DFT results

Cu$_2$TeS$_3$ (#9)
functional: r²SCAN
maximum longitudinal piezoelectric stress coefficient: 0.74 C/m2
maximum longitudinal piezoelectric strain coefficient: 19.9 pC/N
largest shear piezoelectric strain coefficient: 29.7 pC/N
absolute value of the hydrostatic piezoelectric charge coefficient: 9.9 pC/N
maximum longitudinal piezoelectric voltage coefficient: 144 mV m/N
maximum k_t²: 4.9 %

stannite-type CuZn$_2$GaSe$_4$
functional: r²SCAN
maximum longitudinal piezoelectric stress coefficient: 0.00 C/m2
maximum longitudinal piezoelectric strain coefficient: 0.1 pC/N
largest shear piezoelectric strain coefficient: 0.3 pC/N
absolute value of the hydrostatic piezoelectric charge coefficient: 0.0 pC/N
maximum longitudinal piezoelectric voltage coefficient: 0.5 mV m/N
maximum k_t²: 0.0 %